Computed values

Q: What does r²SCAN give for orthorhombic ZrCoAl$_{2}$ (Cmcm)?
A: The mean energy of a set of vacancies is 2.06 eV.

Q: What does r²SCAN give for C54 NbSi2 (Fddd)?
A: The mean energy of a set of vacancies is 1.93 eV.

Task: estimate the r²SCAN+rVV10 result for ScHfSb (I4/mmm).
Answer: mean energy of a set of vacancies 1.86 eV

Q: What does GGA-PBEsol give for hexagonal Ti$_{3}$Cr$_{2}$Ge$_{3}$ (P6$_{3}$/mcm)?
A: The mean energy of a set of vacancies is 1.83 eV.